Formula, Space group, Functional, Remark, Result
Ag2RhAu, "Cmmm, #65", HISS, doubtful, volume of the unit cell (Z = 2) 135.4 Å³
Ti6Fe5Zn, Immm, r²SCAN, -, unit-cell volume (24 atoms) 329.3 Å³